Calculations on Bi2GeTe4 (R-3m) with r2SCAN+rVV10 yield a C_V,m at 50 K of 109.2 J/(mol K), a C_V,m at 100 K of 152.6 J/(mol K), a C_V,m at 200 K of 168.7 J/(mol K), a C_V,m at 298 K of 172.2 J/(mol K), a C_V,m at 600 K of 173.6 J/(mol K) and a C_V,m at 1000 K of 174.3 J/(mol K).
In the lab, ZrCl3 (phase not stated) shows a heat capacity of 96 J/(mol K) (298 K). With r2SCAN+rVV10, we obtain for ZrCl3 (zirconium chloride) (C2/m) a C_V,m at 50 K of 28.0 J/(mol K), a C_V,m at 100 K of 58.0 J/(mol K), a C_V,m at 200 K of 84.0 J/(mol K), a C_V,m at 298 K of 92.0 J/(mol K), a C_V,m at 600 K of 97.6 J/(mol K) and a C_V,m at 1000 K of 99.2 J/(mol K).
With r²SCAN, we obtain for YSeF (P21/m) a C_V,m at 50 K of 20.4 J/(mol K), a C_V,m at 100 K of 44.4 J/(mol K), a C_V,m at 200 K of 62.7 J/(mol K), a C_V,m at 298 K of 68.7 J/(mol K), a C_V,m at 600 K of 73.2 J/(mol K) and a C_V,m at 1000 K of 74.1 J/(mol K).
Calculations on MnVO3 (P-1) with r2SCAN+U yield a C_V,m at 50 K of 10.0 J/(mol K), a C_V,m at 100 K of 35.0 J/(mol K), a C_V,m at 200 K of 75.0 J/(mol K), a C_V,m at 298 K of 95.5 J/(mol K), a C_V,m at 600 K of 116.0 J/(mol K) and a C_V,m at 1000 K of 121.5 J/(mol K).
With r²SCAN, we obtain for RbIO2F2 (Pca21) a C_V,m at 50 K of 51.0 J/(mol K), a C_V,m at 100 K of 81.6 J/(mol K), a C_V,m at 200 K of 111.6 J/(mol K), a C_V,m at 298 K of 126.0 J/(mol K), a C_V,m at 600 K of 141.6 J/(mol K) and a C_V,m at 1000 K of 146.4 J/(mol K).
Calculations on CoMnSeO6 (C2/c) with r2SCAN+U yield a C_V,m at 50 K of 9.9 J/(mol K), a C_V,m at 100 K of 42.3 J/(mol K), a C_V,m at 200 K of 109.8 J/(mol K), a C_V,m at 298 K of 153.9 J/(mol K), a C_V,m at 600 K of 202.5 J/(mol K) and a C_V,m at 1000 K of 216.0 J/(mol K).
Calculations on Ni2MnTi3(PO4)6 (R3) with r2SCAN+U yield a C_V,m at 50 K of 76 J/(mol K), a C_V,m at 100 K of 227 J/(mol K), a C_V,m at 200 K of 450 J/(mol K), a C_V,m at 298 K of 587 J/(mol K), a C_V,m at 600 K of 778 J/(mol K) and a C_V,m at 1000 K of 846 J/(mol K).
With r²SCAN, we obtain for Y-211 (BaY2CuO5) a C_V,m at 50 K of 32.4 J/(mol K), a C_V,m at 100 K of 86.4 J/(mol K), a C_V,m at 200 K of 156.6 J/(mol K), a C_V,m at 298 K of 187.2 J/(mol K), a C_V,m at 600 K of 214.2 J/(mol K) and a C_V,m at 1000 K of 220.5 J/(mol K).
With r²SCAN, we obtain for AmAsO4 (I41/a) a C_V,m at 50 K of 21.0 J/(mol K), a C_V,m at 100 K of 50.4 J/(mol K), a C_V,m at 200 K of 90.0 J/(mol K), a C_V,m at 298 K of 111.6 J/(mol K), a C_V,m at 600 K of 136.8 J/(mol K) and a C_V,m at 1000 K of 144.6 J/(mol K).
Calculations on intermetallic ZrFeIrAl (F-43m) with r²SCAN yield a C_V,m at 50 K of 15.6 J/(mol K), a C_V,m at 100 K of 49.2 J/(mol K), a C_V,m at 200 K of 80.8 J/(mol K), a C_V,m at 298 K of 90.4 J/(mol K), a C_V,m at 600 K of 97.2 J/(mol K) and a C_V,m at 1000 K of 98.8 J/(mol K).
Calculations on intermetallic YRhGa (Pnma) with r²SCAN yield a C_V,m at 50 K of 27.3 J/(mol K), a C_V,m at 100 K of 54.9 J/(mol K), a C_V,m at 200 K of 68.7 J/(mol K), a C_V,m at 298 K of 72.0 J/(mol K), a C_V,m at 600 K of 74.1 J/(mol K) and a C_V,m at 1000 K of 74.7 J/(mol K).
With r2SCAN+rVV10, we obtain for Cu3P2S8 (P-3m1) a C_V,m at 50 K of 77 J/(mol K), a C_V,m at 100 K of 161 J/(mol K), a C_V,m at 200 K of 247 J/(mol K), a C_V,m at 298 K of 282 J/(mol K), a C_V,m at 600 K of 312 J/(mol K) and a C_V,m at 1000 K of 320 J/(mol K).